PBE predicts that trigonal intermetallic V8Pt [P-3m1, No. 164] has a net moment m per formula unit of 0.00 Bohr magnetons.

MGGAC gives tetragonal intermetallic Ti3Co5Al2 [P4/mmm, No. 123] (remark: another spin order may be lower) a magnetic moment of 3.32 μB per formula unit.

r2SCAN+rVV10 predicts that tetragonal niobium molybdenum oxide (NbMo2O6) [P42/mnm, No. 136] has a net moment m per formula unit of 0.00 Bohr magnetons.

r²SCAN predicts that Heusler Fe2CrGa has a total magnetic moment of 0.00 μB/formula unit.